formula, symmetry, method, remark, total spin moment [μB per formula unit]
AsF8Sc, P21/c, r2SCAN+rVV10, -, 0.00
intermetallic Ni4Be2Zn, I4mm, r2SCAN meta-GGA, -, 0.17
Ba2RuTaO6 (barium ruthenium tantalum oxide), P4/mmm, r2SCAN meta-GGA, another spin order may be lower, 1.15
Cs2RbCuF6 (cesium rubidium copper fluoride), Fm-3m, HSE06 hybrid DFT, other calculations of this phase find no net moment, 2.0
Cl6CuI2Nb, Cm, r2SCAN+rVV10, -, 0.00
AgCuO4Sb, P2/c, r2SCAN+rVV10, -, 0.00
ClN3Ta2, C2/m, r2SCAN meta-GGA, -, 0.00
Pb2ZrRuO6 (lead zirconium ruthenium oxide), I4/m, DFT (PBEsol), another spin order may be lower, 1.99